Calculated properties

| Crystal | Symmetry | Theory | Remark | Formation energy per atom [eV per atom] | measured |
|---|---|---|---|---|---|
| rhombohedral BiScO2 | No. 148 | r²SCAN+rVV10 | - | -2.62 | - |
| Nb5B3 | P2/m | r²SCAN | - | -0.64 | - |
| triclinic TiPd4Au5 | No. 2 | r²SCAN | - | -0.28 | - |
| rhombohedral LiFeO3 | No. 148 | SOGGA | doubtful: it includes the strain energy of another functional's geometry | -1.45 | - |
| tetragonal BaCa4Zn | No. 123 | r²SCAN | - | -0.05 | - |
| orthorhombic Sr2AuAs | No. 38 | r²SCAN+rVV10 | - | -1.07 | - |
| monoclinic Na2Ti5Se8 | No. 12 | r²SCAN | - | -1.33 | - |
| tetragonal CeSeCl | No. 129 | GGA-PBEsol | - | -1.97 | - |
| MnCu8 | I4/mmm | r²SCAN | - | 0.00 | - |
| VCo2Sn | Fm-3m | r²SCAN | - | -0.10 | - |
| monoclinic Ag4Ga | No. 11 | r²SCAN | - | 0.00 | - |
| K2CuNbSe4 | Fddd | r²SCAN | - | -1.11 | - |
| TiVRuC | P-3m1 | optB88-vdW | doubtful: it includes the strain energy of another functional's geometry | -0.55 | - |
| Cd2Sn2As2PSb | C2 | GGA-PBEsol | - | -0.06 | - |
| monoclinic Mn2Fe3 | No. 12 | r²SCAN | doubtful: the run may have ended in a false, metastable or unconverged electronic or spin state | 0.25 | - |
| orthorhombic PbCd4Te5 | No. 44 | r²SCAN | - | -0.49 | - |
| orthorhombic CsNaAuBi | No. 40 | GGA-PBEsol | - | -0.32 | - |
| trigonal Ni5Ga6 | No. 164 | r²SCAN | - | -0.38 | - |
| rhombohedral MgPb4S5 | No. 166 | MACE-MPA-0 (machine-learned potential) | - | -0.68 | - |
| CoTeS | Pmn21 | HSE | doubtful: it includes the strain energy of another functional's geometry | -0.35 | - |
| orthorhombic Ta2Mo | No. 69 | HSE | doubtful: it includes the strain energy of another functional's geometry | -0.08 | - |
| sodium trimetaphosphate (NaPO3) | - | r²SCAN | - | -2.40 | formation enthalpy -873 kcal/mol for (NaPO3)3, or -2.52 eV/atom (298 K) |
| C16H15NO2 | P1 | r²SCAN+rVV10 | - | -0.14 | - |
| Ag2Ga5Al5 | C2/m | r²SCAN | - | 0.12 | - |